First-principles data

[SOGGA] Mg4Sn3GeN8 in P1: ΔHf = -0.51 eV per atom
[DFT-r2SCAN] Ca6InSi2 in Immm: ΔHf = -0.47 eV per atom
[DFT-r2SCAN] Ta2CoP in Amm2: ΔHf = -0.60 eV per atom
[r2SCAN+rVV10] BaIn2Sb2 in R-3m: ΔHf = -0.66 eV per atom
[r2SCAN+U] Li2Ni(PO4)2 in Cm: ΔHf = -2.04 eV per atom
[DFT-r2SCAN] Ba4MnGa2S6F4 in Cmce: ΔHf = -2.51 eV per atom
[DFT-HSE06] Mg2Au9 in C2/m (remark: doubtful: it includes the strain energy of another functional's geometry): ΔHf = -0.30 eV per atom
[DFT-r2SCAN] Ba2MnGe2OS6 in P-42_1m: ΔHf = -1.50 eV per atom
[DFT-HSE06] C2Si3 in Cm: ΔHf = 0.56 eV per atom
[DFT-r2SCAN] IrAl3 in P6_3/mmc: ΔHf = -0.74 eV per atom
[DFT-PBEsol] Hf3TaRh in I4mm: ΔHf = -0.29 eV per atom
[MS2] antifluorite dipotassium telluride: ΔHf = -1.08 eV per atom
[DFT-r2SCAN] YPd2Cu3 in P6/mmm: ΔHf = -0.46 eV per atom
[revPBE] Pb2MnO4 in P-421c: ΔHf = -1.27 eV per atom
[DFT-r2SCAN] LaScZn2Ga2 in P-3m1: ΔHf = -0.63 eV per atom
[PET-OMAD-S (machine-learned potential)] V3GaC2 in P63/mmc: ΔHf = -0.59 eV per atom